DFT results

Co3O4 [Fd-3m], start: r²SCAN by G₀W₀@r²SCAN -> Eg (G0W0/r2SCAN) 1.92 eV, spin-conserving Eg^dir (G0W0/r²SCAN) 1.95 eV, CBM exchange splitting ΔEex (G₀W₀/r²SCAN) 0.00 eV, valence band edge spin splitting (G0W0 on r2SCAN) 0.00 eV